DFT results

Q: What does r2SCAN+U give for Co2Fe6VO8(PO4)3 [C2]?
A: The largest altermagnetic splitting is 0.41 eV, the mean altermagnetic splitting is 0.155 eV and the lead of the best altermagnetic order over the best other is 13.6 meV per magnetic atom.